When Heusler Ni$_2$MnSn is calculated with DFT-LDA, the total magnetic moment is 3.69 μB per formula unit.